First-principles data

compound & space group & theory & result \\
\hline
HfNb$_{3}$Fe$_{8}$ & P3m1 & r2SCAN & resistivity times mean free path along worst axis 21.2 ×10⁻¹⁶ Ω m²; spin polarisation of current -1 % \\
ordered Sc$_{3}$PSe$_{0.5}$S$_{1.5}$ & C2/m & r2SCAN & resistivity times mean free path along worst axis 25.7 ×10⁻¹⁶ Ω m² \\